Calculations on BaCu(PO4)F (space group P2_12_12_1) with DFT-r2SCAN yield a vibrational entropy (50 K) of 16.0 J/(mol K), a vibrational entropy (100 K) of 51.2 J/(mol K), a vibrational entropy (200 K) of 118.4 J/(mol K), a vibrational entropy (298 K) of 172.0 J/(mol K), a vibrational entropy (600 K) of 286.4 J/(mol K) and a vibrational entropy (1000 K) of 381.6 J/(mol K).